Pd2Si(10-10) [P-62m]/Y5Ge3(10-10) [P6_3/mcm] stack / r2SCAN+rVV10 / ideal work of separation (W_sep): 3.10 J/m2 / minimum distance across the interface d_min: 2.46 Å / contact potential across the interface: 1.68 eV